DFT results

tetragonal MgIn$_{2}$Te$_{4}$ (magnesium indium telluride) (I-4); derived from AMSET without the carriers' screening of phonons (r²SCAN's bands fitted to HSE06's, with spin-orbit coupling), and from the phonons' Boltzmann equation (r²SCAN+rVV10); peak p-type ZT at 600 K with the lattice thermal conductivity scaled from 300 K: 0.419
Hg2Ni3O8 (C2/m), temperature: 600, bands: hse06, carriers: holes, doping: 19; derived from AMSET without the carriers' screening of phonons (r²SCAN's bands fitted to HSE06's, with spin-orbit coupling), and from the phonons' Boltzmann equation (r²SCAN+U+rVV10); peak p-type ZT at 600 K with the lattice thermal conductivity scaled from 300 K: 0.14
tetragonal BeCdSn$_{2}$P$_{4}$ (I-4); derived from AMSET without the carriers' screening of phonons (r²SCAN's bands fitted to HSE06's, with spin-orbit coupling), and from the phonons' Boltzmann equation (r²SCAN); peak p-type ZT at 600 K with the lattice thermal conductivity scaled from 300 K: 0.198